Calculated properties

r2SCAN+SOC run on BaAu2P4 (barium gold phosphide) (space group Fddd, orthorhombic), holes (remark: The undoped crystal's own electrons and holes change the coefficient by 10 μV/K or more up to 10¹⁸ per cm³ at 600 K and up to 10¹⁹ at 900 K, and the second set's often at heavier doping and lower temperature too. Those values hang on the gap, and on giving electrons and holes the same relaxation time. r2SCAN usually makes a gap too narrow. HSE06 gives these bands a gap of 0.74 eV) finished: Seebeck coefficient (1e+18 cm⁻³ doping, 900 K) = 168 μV K⁻¹, Seebeck coefficient (1e+19 cm⁻³ doping, 900 K) = 265 μV K⁻¹, Seebeck coefficient (1e+20 cm⁻³ doping, 900 K) = 225 μV K⁻¹, Seebeck coefficient (1e+21 cm⁻³ doping, 900 K) = 62 μV K⁻¹